Calculated properties

Crystal; Space group; System; Theory; Remark; Result
KNaPdH4; I-4m2; -; r²SCAN; -; "absolute value of the nuclear quadrupole coupling constant of sodium 0.648 MHz; highest Na NQR frequency 0.324 MHz; principal EFG component V_zz at the H site 0.96 ×10²¹ V/m²; quadrupole asymmetry parameter for hydrogen 0.10; absolute value of the nuclear quadrupole coupling constant of hydrogen 0.066 MHz; highest H NQR frequency 0.051 MHz"
MoRuP2; P63/mmc; -; r²SCAN; -; "L* 76; a* value -1; CIELAB b* 2; colour coordinate C* (CIELAB) 2"
CuCNSe; R3m; -; r²SCAN; -; θ_D^el 245.0 K
CrNi12In3; P4/mmm; -; r²SCAN; -; "number of electrons in occupied 5p states per In atom 2.5; indium 5p band centre (filled states only, Fermi level at zero) -4.09 eV"
MnAl; Cmcm; -; PET-OMat-S (machine-learned potential); without LO-TO splitting; highest-frequency Γ mode without LO–TO splitting 409 cm⁻¹
LiFeCr4S8; F-43m; -; r²SCAN; -; net magnetization 0.50 μB/atom
SrCa2GeO; P4/mmm; -; r²SCAN; -; "interband imaginary permittivity ε″ at 0.5 eV 5.7; interband imaginary permittivity ε″ at 0.75 eV 6.6; interband imaginary permittivity ε″ at 1 eV 7.0; interband imaginary permittivity ε″ at 1.25 eV 7.4; interband imaginary permittivity ε″ at 1.5 eV 7.9; interband imaginary permittivity ε″ at 2 eV 8.7"
Sc3Ir2Zn; Cmmm; -; r²SCAN; -; ρ × λ (worst axis) 19.1 ×10⁻¹⁶ Ω m²
CaRuB4; Cmmm; -; r²SCAN; -; ρ × λ (worst axis) 33.5 ×10⁻¹⁶ Ω m²
TiTaSi2; Pmc2_1; -; PET-OMat-S (machine-learned potential); -; "Hill-averaged shear modulus G_H 98.29 GPa; modulus of elasticity (Hill average) 248.2 GPa; ν_VRH 0.262; longitudinal sound velocity v_l (polycrystalline) 6.243 km/s; v_t (polycrystal) 3.543 km/s; θ_D^el 474.4 K"
Ta2AlCo5; C222; ε_[100] = -1.2%, uniaxial; r²SCAN; -; lowest optical phonon frequency at Γ (imaginary shown as negative) 98.74 cm⁻¹
ordered LaIn0.75Ga0.25; P4/mmm; -; r²SCAN; -; "avg. Bader charge (La) 1.19 e; avg. Bader charge (In) -1.17 e; avg. Bader charge (Ga) -1.26 e"
largely disordered Zn3Nb/a-ZrO2, with 4.5 O/nm² at the interface; -; -; r²SCAN; a learned potential made the glass; vacuum work function of the separated metal slab 4.997 eV
2H-MoS2; -; substitutional fluorine impurity at the sulfur site next to a sulfur monovacancy (F_S–V_S); r²SCAN; F_S–v_S(+1) has its parts in two layers; complex binding energy ((F_S-V_S)[+] from F_S[+] + V_S[0], positive means attraction) 0.02 eV
Y3Sc2InN6; Cmmm; -; B3PW91; -; calculated minimum vertical band gap 1.980 eV
Ba2Ni2Zn; R-3m; -; r²SCAN+rVV10; -; "layer strain upon isolation from the bulk 0.7 %; d_interlayer (bulk) 9.14 angstrom; closest interlayer contact distance 4.06 angstrom"